formula  space group  system  theory  remark  result  experiment
CoSb3(PO4)6  P1, triclinic  -  r2SCAN+U  -  m(Co) 3.13 μB  -
Fe2Ni  Immm  -  DFT-r2SCAN  -  bulk resistivity times mean free path along the axis where the product is largest 9.75 ×10⁻¹⁶ Ω m²; current spin polarisation P 65 %  -
TiIr2Ga  I4/mmm  -3% uniaxial strain along [001], other dimensions held  DFT-r2SCAN  -  DOS near E_F (about ±0.2 eV) 0.230 states/eV per atom; average v_F 7.428 10⁵ m/s; energy relative to the unstrained structure 15.95 meV per atom; uniaxial stress (tension positive) -12.40 GPa  -
Ni(OH)2  Cm, monoclinic  -  r2SCAN+U  -  heat of formation -1.17 eV/atom  Ni(OH)2 (P-3m1): formation enthalpy -530 kJ/mol
cubic YRh2(111)/cubic Au(111), lattice match 2  -  -  r2SCAN+rVV10  -  work of separation W_sep 3.24 J/m²; minimum atom–atom distance between film and substrate 2.73 Å; work function of YRh2 minus that of Au -1.60 eV  -
HoMn12  I-4m2, tetragonal  -  DFT-r2SCAN  -  bulk resistivity times mean free path along the axis where the product is largest 137 ×10⁻¹⁶ Ω m²  -
tetragonal In(110)/cubic BeSe(110), lattice match 2  -  -  r2SCAN+rVV10  -  minimum atom–atom distance between film and substrate 2.61 Å; interface dipole potential -0.554 eV  -
ScHfMn4  F-43m, cubic  -  DFT-r2SCAN  -  Mn-projected spin moment magnitude from a calculation with spin-orbit coupling 3.07 μB  -
AgIrCl6  C2, monoclinic  -  r2SCAN+rVV10  without LO-TO splitting  ω_max(Γ) 342 1/cm  -
Ru3Rh  P63/mmc  -  DFT-r2SCAN  -  11 component of the elastic stiffness tensor in Voigt notation 576 GPa; 12 component of the elastic stiffness tensor in Voigt notation 201 GPa; 13 component of the elastic stiffness tensor in Voigt notation 185 GPa; 33 component of the elastic stiffness tensor in Voigt notation 659 GPa; 44 component of the elastic stiffness tensor in Voigt notation 153 GPa  -
Sc4MoSi3  I4/mcm  -  DFT-r2SCAN  -  N_3d(E_F) of Sc in states/(eV·Sc atom) 0.90; N_4d(E_F) of Mo in states/(eV·Mo atom) 1.03; N_3p(E_F) of Si in states/(eV·Si atom) 0.14  -
Ba4SbTe2Cl  I4/mmm, tetragonal  (1 0 0) slab, film thickness 13.7 Å  DFT-PBEsol  -  surface EA 2.70 eV  -